First-principles data

Co₂Pt₂Al (space group C2/m) by EAM (force field) -> cell volume V (Z = 2) 133.8 Å³
Nb4Cu3Rh (space group Pmmm) by r2SCAN meta-GGA -> cell volume V (Z = 1) 119.7 Å³, volume per atom 14.96 Å³
Pb2CdTe3 (space group P-3m1) by PET-OMAD-S (machine-learned potential) -> cell volume V (6 atoms) 186.8 Å³
Mn₆IrNiN₂ (space group P4/mmm) by r2SCAN meta-GGA -> cell volume V (Z = 1) 101.2 Å³
CuZn2ScS4 (space group I-42m) by DFT (PBEsol) -> cell volume V 317.1 Å³, number of atoms in the cell 16
BaSrHgSn (space group F-43m) by r2SCAN meta-GGA -> cell volume V (Z = 4) 563.0 Å³
LaAg₄ (space group I4/mmm) by mBEEF -> cell volume V 219.9 Å³, number of atoms in the cell 10
B₂S₃-I by SCAN -> cell volume V (Z = 8) 830.8 Å³, volume per atom 20.77 Å³
NaSrGaO3 (space group Cc) by r2SCAN meta-GGA -> cell volume V 372.5 Å³, number of formula units Z 4
Pt₃Ge₂Si₂ (space group C2/m) by r2SCAN meta-GGA -> cell volume V (Z = 2) 232.6 Å³
AgScO₂ (space group P6₃/mmc) by PET-OMAD-S (machine-learned potential) -> cell volume V 108.3 Å³, number of atoms in the cell 8, volume per atom 13.54 Å³
NaHgPO4 (space group Cmcm) by r2SCAN meta-GGA -> cell volume V 355.9 Å³, number of formula units Z 4
TaPt₃Zn₂ (space group P4/mmm) by r2SCAN meta-GGA -> cell volume V 88.98 Å³, number of formula units Z 1
Lu₃Se₂S₂ (space group P-1) by DFT (PBEsol) -> cell volume V 158.8 Å³, number of atoms in the cell 7
Ba2Gd2Co6B6Br (space group I4/mmm) by r2SCAN meta-GGA -> cell volume V (34 atoms) 506.6 Å³
Cs₄RuO₅ (space group C2) by r2SCAN meta-GGA -> cell volume V (Z = 2) 469.6 Å³
Ga2SeS (space group Pmn21) by r2SCAN meta-GGA (remark: doubtful: two programs disagree under PBEsol) -> cell volume V 196.4 Å³, number of formula units Z 2
Y₄SnSbS₂ (space group P2/m) by r2SCAN meta-GGA -> cell volume V (8 atoms) 204.8 Å³
In₃NP₂ (space group Pm) by DFT (PBEsol) -> cell volume V (Z = 2) 259.2 Å³
Cs₃K₂NaP₃H₃ (space group R3) by r2SCAN meta-GGA -> cell volume V (hexagonal axes) 1091 Å³, number of atoms in the cell 36
IrSF (space group R-3) by r2SCAN+rVV10 -> cell volume V (hexagonal axes) 808.9 Å³, number of formula units Z 18
Sc₂Rh₄ZnPb (space group R-3m) by DFT (PBEsol) -> cell volume V (hexagonal axes) 374.8 Å³, number of atoms in the cell 24, volume per atom 15.62 Å³
Li₂Mn₅F₁₂ (space group C2/m) by DFT (PBE) -> cell volume V (38 atoms) 507.7 Å³
alpha-CsSnI₃ by r2SCAN meta-GGA -> cell volume V (Z = 1) 243.3 Å³
Pb2TiSnO6 (space group Fm-3m) by PBE+U -> cell volume V 532.3 Å³, number of atoms in the cell 40, volume per atom 13.31 Å³
Pb₃Hg₃S₃TeSe₂ (space group P31m) by PET-OMAD-S (machine-learned potential) -> cell volume V (12 atoms) 377.6 Å³
Ru₂RhNi (space group P3m1) by DFT-LDA -> cell volume V (4 atoms) 50.16 Å³
TaNbN2 (space group P-6m2) by DFT (PBEsol) -> cell volume V 42.61 Å³, number of atoms in the cell 4, volume per atom 10.65 Å³
GaAlSbAs (space group Pmm2) by r2SCAN meta-GGA -> cell volume V 103.8 Å³, number of formula units Z 1
AgSi2 (space group I4/mcm) by PET-OMat-S (machine-learned potential) -> cell volume V 209.6 Å³, number of atoms in the cell 12
MgTe (space group P6₃mc) by PET-OMat-S (machine-learned potential) -> cell volume V (Z = 6) 414.4 Å³
AlInGaBAs4 (space group Pm) by PET-MAD-S 1.6 (machine-learned potential) -> cell volume V (8 atoms) 172.1 Å³